Computed values

r2SCAN+U predicts that MnSc₂O₄ [Fd3̄m] has a unit cell volume (Z = 8) of 691.6 Å³ and a volume per atom of 12.35 Å³.
PET-OMAD-S (machine-learned potential) predicts that BaAgZn2 [R3m] has a unit cell volume (hexagonal axes) of 295.5 Å³ and a number of formula units Z of 3.
r2SCAN+rVV10 predicts that MgAg₂SiSe₄ [I4̄] has a unit cell volume (16 atoms) of 395.9 Å³.
r²SCAN predicts that VRe₂C₂ [Cmcm] has a unit cell volume (Z = 4) of 212.6 Å³.